Task: estimate the r2SCAN+rVV10 result for NaYSi₂O₄(OH)₄ (No. 4).
Answer: conventional cell volume (Z = 2) 301.8 Å³ and volume per atom 9.430 Å³